DFT results

| Compound | Symmetry | Method | Result |
|---|---|---|---|
| AlNbP₂I₂ | P2/m, monoclinic | PBE+D3(BJ) | conventional cell volume (Z = 1) 141.7 Å³ |
| Ba₂ZrSnO₆ | Fm3̄m, cubic | SevenNet-l3i5+D3(BJ) (machine-learned potential) | volume of the conventional unit cell 590.1 Å³; number of atoms in the cell 40 |
| EuFe₉Ga₂ | I4₁/amd, tetragonal | PBE+U | volume of the conventional unit cell 674.4 Å³; number of atoms in the cell 48 |
| NaLi₂N | Fm3̄m, cubic | r²SCAN | unit-cell volume (16 atoms) 150.6 Å³; volume per atom 9.410 Å³ |
| monoclinic NaSbS₂ | - | r²SCAN | unit cell volume (Z = 4) 389.6 Å³ |
| NaAg2IrBr8 | P-1 | r2SCAN+rVV10 | cell volume (Z = 1) 320.4 Å³ |
| Pt₆Cu₂In | P4₂/mnm, tetragonal | r²SCAN | unit cell volume 269.3 Å³; number of atoms in the cell 18 |
| M-type LuTaO₄ | C2/c, monoclinic | PET-MAD-S 1.6 (machine-learned potential) | conventional cell volume 282.7 Å³; number of atoms in the cell 24; volume per atom 11.78 Å³ |
| La₄Ni₂Zn₂BC | I4/mmm, tetragonal | HSEsol+SOC | unit-cell volume (20 atoms) 423.7 Å³ |
| Mg₄Rh₅Ga | P4/mmm, tetragonal | r²SCAN | cell volume (10 atoms) 144.6 Å³ |
| NiPd₂F₆ | P312, trigonal | r2SCAN+U | volume of the unit cell (9 atoms) 115.1 Å³ |
| VNi₂Si₃ | P4̄m2, tetragonal | LDA | unit-cell volume (Z = 1) 77.42 Å³ |
| ScV₂O₆ | Cm, monoclinic | r2SCAN+U | unit cell volume (Z = 2) 202.0 Å³ |
| Sc2Ge2O7 | Fd-3m | PBEsol | conventional cell volume (88 atoms) 890.6 Å³ |
| CuSnO₃ | R32, rhombohedral | SevenNet-l3i5 (machine-learned potential) | unit cell volume (hexagonal axes) 352.0 Å³; number of atoms in the cell 30 |
| Sr₂MgP₂ | Cmc2₁, orthorhombic | r²SCAN | volume of the conventional unit cell 538.0 Å³; number of formula units Z 4 |
| CuGaZrS₃ | Cmcm, orthorhombic | r²SCAN | unit-cell volume (Z = 4) 477.1 Å³ |
| CsI₃ | Pnma, orthorhombic | PBEsol | cell volume V (16 atoms) 744.0 Å³ |
| MgGe₂As₂S₂ | R3̄m, rhombohedral | r2SCAN+rVV10 | cell volume V (hexagonal axes) 464.5 Å³; number of formula units Z 3 |
| Ge2Si | I4/mmm | GFN1-xTB (tight binding) | cell volume V 126.8 Å³; number of atoms in the cell 6; volume per atom 21.13 Å³ |
| PbNb₂O₆ | C2/m, monoclinic | LDA | unit cell volume 258.2 Å³; number of formula units Z 2 |
| Hf₂IrCu | Fm3̄m, cubic | AM05 | unit cell volume 266.9 Å³; number of atoms in the cell 16 |
| Sr(OH)₂ | Imm2, orthorhombic | r2SCAN+rVV10 | cell volume V 112.4 Å³; number of atoms in the cell 10 |
| D88 Ti₅Si₃ | - | HSE06+D3 | unit-cell volume 229.9 Å³; number of formula units Z 2 |